DFT results

compound & symmetry & case & functional & result \\
\hline
In4SnS4 & Pa-3 & neutral S vacancy, site 8c at 0.42 0.42 0.42, S-rich & r2SCAN+rVV10 & defect formation enthalpy ΔHf 2.1 eV \\
K3F2Br & Immm, #71 & - & DFT-HSE06 & calculated direct band gap 5.840 eV \\
Ti2Rh2BiSb & Pm, #6 & - & DFT-r2SCAN & hull distance 1 meV atom⁻¹; atomisation energy per atom 4.95 eV/atom; ρ 8.95 g/cm3; SOC-corrected formation energy -0.745 eV/atom \\
SrCaO2 & R-3m & at 600 K & DFT-r2SCAN & lattice thermal conductivity (kL) 4.0 W/m·K; isotopically pure κph 4.0 W/m·K; lattice thermal conductivity including grain-boundary scattering (100 nm grains) 3.2 W/m·K; lattice heat diffusivity 1.6 mm²/s; isochoric heat capacity per unit volume 2.59 MJ/(m³ K); heat-capacity-weighted anharmonic linewidth (% of frequency) 5.8 \\